compound & space group & system & functional & remark & result \\
\hline
PtSSe/PtTe$_2$ bilayer & - & - & r2SCAN+rVV10 with HSE06 band edges & this method failed a lab check: barrier for holes & VBM of PtTe$_2$ relative to PtSSe 1.400 eV \\
In$_3$ClF$_2$ & No. 146 & - & r2SCAN+rVV10 & - & magnetization M 0.00 μB/atom \\
InGaAlSb$_3$ & No. 8 & -1.5% uniaxial strain along [001] & PBEsol & without LO-TO splitting & maximum zone-center phonon frequency (no LO-TO splitting) 305 cm-1 \\
PdAg$_4$Zn$_{15}$ & No. 123 & - & r2SCAN & - & cell volume per atom 14.6 Å³ per atom \\
MnSb$_3$(PO$_4$)$_6$ & No. 1 & - & r2SCAN+U & - & stiffness coefficient c$_{24}$ -7.7 GPa; stiffness coefficient c$_{25}$ -6.2 GPa; stiffness coefficient c$_{26}$ -8.4 GPa; stiffness coefficient c$_{34}$ 4.4 GPa; stiffness coefficient c$_{35}$ -2.6 GPa; stiffness coefficient c$_{36}$ -0.5 GPa \\
MgPd$_5$As & No. 123 & - & r2SCAN & - & interband part of Im ε(ω) at a photon energy of 0.5 eV 38; interband part of Im ε(ω) at a photon energy of 0.75 eV 30; interband part of Im ε(ω) at a photon energy of 1 eV 26; interband part of Im ε(ω) at a photon energy of 1.25 eV 39; interband part of Im ε(ω) at a photon energy of 1.5 eV 35; interband part of Im ε(ω) at a photon energy of 2 eV 23 \\
Ca$_2$CoO$_4$ & No. 14 & - & r2SCAN+U & - & Co-site V$_{zz}$ 4.72 ×10²¹ V/m²; electric field gradient asymmetry η at the cobalt nucleus 0.35; magnitude of e²qQ/h at the Co site 47.9 MHz; highest ν$_{NQR}$(Co) 10.1 MHz \\
La$_4$RhPd(101) surface & No. 124 & 9.5 Å film & r2SCAN+SOC & - & electronic density of states near the Fermi level (within about 0.2 eV) 0.991 states/eV per atom \\